Calculated properties

Ni3RuSi8 in Pm-3m by GGA-PBE => unit cell volume (Z = 1) 165.7 Å³
orthorhombic magnesium silicon nitride in Pna2$_1$, #33 by GGA-PBEsol => volume of the conventional unit cell 170.7 Å³, number of formula units Z 4
MnP-type palladium monosilicide by r2SCAN meta-GGA => cell volume 118.1 Å³, number of atoms in the cell 8
wurtzite SiGe in P63mc by MS1 => volume of the conventional unit cell 84.90 Å³, number of formula units Z 2
Ta2TiV2N5 in P3m1 by PET-OMAD-S (machine-learned potential) => volume of the unit cell 95.54 Å³, number of formula units Z 1
YFeAl$_{11}$ in C2/m, #12 by r2SCAN meta-GGA => volume of the unit cell 426.7 Å³, number of atoms in the cell 26
pentaniobium trisilicide (Nb$_5$Si$_3$) in P6$_3$/mcm, #193 by DFT-LDA => unit-cell volume 251.1 Å³, number of formula units Z 2
tricopper nitride (Cu$_3$N) in Pm$\bar{3}$m, #221 by revPBE => cell volume V 57.44 Å³, number of atoms in the cell 4